First-principles data

compound  space group  case  method  result
Mg2Pt2Zn  Immm  -  r2SCAN  width of the hyperbolic frequency range 0.00 eV; interband ε2 averaged over 800–2500 nm 13
Fe1 O5 Pb1 Pu1  C2/c, monoclinic  -  HSE06  computed min. direct gap 2.64 eV
Ag2 Ca3 Sn3  Cmcm, orthorhombic  -  r2SCAN  DOS(EF) (with SOC) 0.38 per eV per atom
(021) C4 Ga1 Zr6 surface  Cmcm, orthorhombic  terminated by a half layer of Zr over ZrGa  r2SCAN  surface energy σ 2.73 J/m^2